TiSeS [P2/m]; HSE06; theoretical VBM–CBM gap: 0.00 eV
Mg₃Ca₅Sr [P6₃/mcm]; r2SCAN; theoretical VBM–CBM gap: 0.00 eV